DFT results

When Tl₂Rb₂GeO₄ (P2₁/m) is calculated with r2SCAN+rVV10, the formation energy is -1.53 eV per atom.
When ZrPtGa (P63/mmc) is calculated with r2SCAN+rVV10, the formation energy is -1.00 eV per atom.
We ran DFT-r2SCAN on RhV₆Si (Pm3̄) and found that its volume is 13.1 Å³ per atom.
When the point defect V_Te (q = 0) (next to 2 Hg and 2 Zn) in Zn₂HgMg₂Te₅ (Imm2) (relative to the pure elements, supercell of 30 atoms) is calculated with DFT-r2SCAN, the formation energy is 1.73 eV.